Pd₃F₈ (C2/m) was studied in r²SCAN, where its net moment equals 0.00 μB/formula unit. BiInO₂ (P6₃/mmc) was studied in r2SCAN+rVV10, where its magnetic moment equals 0.00 μB per formula unit. Within r²SCAN, Ca2CoNi2Rh (C2/m) is found to have a magnetic moment of 2.21 μB per formula unit. Mg₅Tl₃ (Cmmm) was studied in r²SCAN, where its net moment equals 0.00 μB/formula unit. Within r²SCAN, La₂N₂S (C2/c) is found to have a total magnetic moment per formula unit of 0.00 μB. Ta₂NbCr₃N₆ (P31m) was studied in optB86b-vdW (remark: another spin order may be lower), where its magnetic moment equals 4.27 μB/formula unit. Ba₈AgZn₂ (C2/m) was studied in r²SCAN, where its magnetic moment equals 0.89 μB/formula unit. Pd₇Co (I4/mmm) was studied in HSE (remark: not the ground state), where its total magnetic moment per formula unit equals 1.78 μB. Within r²SCAN, Sc₂GeB₂ (Cmmm) is found to have a total magnetic moment per formula unit of 0.00 μB. Within r²SCAN, Rh₂IrPt (P3m1) is found to have a net magnetisation per formula unit of 0.00 μ_B. RbCuSe (P6₃/mmc) was studied in r2SCAN+rVV10, where its magnetic moment equals 0.00 μB/formula unit. Within r²SCAN, Sr₃PdGa₅ (P6̄2m) is found to have a total magnetic moment of 0.00 μB/formula unit. Sc4BSe3 (Cmmm) was studied in r²SCAN, where its magnetic moment per formula unit equals 0.00 μB. Within rVV10, Co₂Al₅ (P6₃/mmc) is found to have a magnetic moment per formula unit of 0.00 μB. V₁₅FeC₈ (Cm) was studied in r²SCAN, where its magnetic moment equals 2.45 μB/formula unit. Within r2SCAN+rVV10, HgSO₄·H₂O (Pna2₁) is found to have a net magnetic moment of 0.00 μB/formula unit. Co₅Pd₂Ni₅ (C2/m) was studied in GGA-PBEsol (remark: another spin order may be lower), where its magnetic moment per formula unit equals 12.47 μB. Within GGA-PBE, GaMo₄S₈ (F4̄3m) is found to have a total spin moment of 1.00 μB/formula unit. CrMn2Pt (P4/mmm) was studied in LDA (remark: doubtful), where its net magnetisation per formula unit equals 1.45 μ_B. FeIr2Zn (P4/mmm) was studied in PBEsol+SOC (remark: not the ground state), where its magnetic moment per formula unit equals 1.63 μB. Within r2SCAN+rVV10, Co₂Ta₄Se₁₃ (C2/m) is found to have a total magnetic moment per formula unit of 0.00 μB. iron tetraboride (FeB₄) (P4₂/nmc) was studied in r²SCAN, where its net magnetisation per formula unit equals 0.00 μ_B. Within r²SCAN, ScRu₃Au (Pmma) is found to have a magnetic moment of 0.00 μB per formula unit. Within r²SCAN, Ta₂₇S₅₀ (P1) is found to have a total moment μ_tot of 0.00 μB per formula unit. Within r2SCAN+U+rVV10, Rb3Cr2Cl7 (I4/mmm) is found to have a total spin moment of 8.00 μB per formula unit. CoCu₃ (P6₃/mmc) was studied in GGA-PBEsol (remark: another spin order may be lower), where its total moment μ_tot equals 1.31 μB per formula unit. MnFeHfN₃ (Cmc2₁) was studied in r²SCAN, where its magnetic moment per formula unit equals 0.00 μB. Within r²SCAN, Bi4CuCoO8 (P2/c) (remark: the magnetic order is undecided) is found to have a magnetic moment per formula unit of 0.00 μB. 1T-vanadous chloride was studied in PBE0 (remark: in its own antiferromagnetic order), where its total magnetic moment per formula unit equals 0.00 μB. LiMgCdAlTe₄ (I4̄) was studied in r2SCAN+rVV10, where its total magnetic moment per formula unit equals 0.00 μB. Th₃SeS₂ (P3̄m1) was studied in LDA, where its total spin moment equals 0.00 μB/formula unit. Within r2SCAN+rVV10, Y₄P₃ (I4/mmm) is found to have a magnetic moment of 0.00 μB per formula unit.